Calculated properties

Mn2Ru4GaGe (R-3m) was studied in r2SCAN meta-GGA, where its net magnetic moment equals 0.00 μB/formula unit.